DFT results

r2SCAN+rVV10 run on Rb3Nb2AsSe11 [Cc] finished: enthalpy of formation = -0.87 eV atom⁻¹
PBE run on lithium pertechnetate [Cmcm] finished: theoretical density = 3.25 g cm⁻³, E_hull (compound itself excluded from the hull) = 34 meV atom⁻¹, cohesive energy E_c = 5.21 eV atom⁻¹
r²SCAN run on Sr3Ga2TiO8 [Pc] finished: enthalpy of formation = -2.88 eV atom⁻¹
r²SCAN run on HfAuAl [R3m] finished: theoretical density = 11.46 g cm⁻³, cohesive energy E_c = 4.94 eV atom⁻¹, N(E_F) = 0.38 per eV per atom
an optimally tuned hybrid (PBE-based) run on beryllium oxide [Cmc2_1] finished: excess of the minimum direct energy gap over E_g as predicted by the optimally tuned hybrid = 0.00 eV, optimally tuned short-range exact-exchange fraction = 37.1 %, Wannier function spread (tuning orbital) = 0.82 Å²
r²SCAN run on LuGa3 [Pm-3m] finished: photon-energy span of the hyperbolic band = 0.00 eV, chroma in the L*a*b* color space = 2, CIELAB lightness = 87, color coordinate a* = -1, CIELAB b* = -2, smallest eigenvalue of the plasma frequency tensor = 7.45 eV
r²SCAN run on PdAg5HgIn [P4/mmm] finished: theoretical density = 11.18 g cm⁻³, E_hull (compound itself excluded from the hull) = 33 meV atom⁻¹, cohesive energy E_c = 2.77 eV atom⁻¹, N(E_F) = 0.30 per eV per atom
LAK run on CsO3Br [R3m] finished: computed direct band gap = 4.559 eV
PBE run on PdPt3 [Pm-3m] (remark: doubtful: it includes the strain energy of another functional's geometry) finished: enthalpy of formation = -0.02 eV atom⁻¹
scattering in proportion to the density of states in r2SCAN with spin-orbit coupling run on CuCl [P42/ncm], temperature: 600, doping: 21 finished: Seebeck coefficient at 600 K and an electron concentration of 10²¹ cm⁻³ with a scattering rate proportional to the density of states = 13 μV/K, Seebeck coefficient α with DOS-proportional scattering at a p-type doping level of 10²¹ cm⁻³ and 600 K = 119 μV/K
mBJ run on GaZrTaO6 [P4_2nm], at 7.5 gigapascals finished: electron band mass = 1.31 m_e
r2SCAN+rVV10 run on Sb3AsS6 [P-1] finished: relative mass taken up as O2 in the first step = 19.0 %